Simulation summary

| Formula | Theory | Remark | Result |
|---|---|---|---|
| Ta₂C contact on Si(110) | DFT (r2SCAN) | - | interfacial energy σ 1.03 J m⁻² |
| cubic AlAs(100) contacted by cubic ThN(100) | r2SCAN+rVV10 with HSE06 band edges | this method failed a lab check: a barrier's change between two metals on one substrate | n-type SBH 0.79 eV; p-type SBH 1.19 eV |